Calculated properties

DFT-PBEsol predicts that In6GaN7 (I-4m2) has a bulk modulus B of 141 GPa.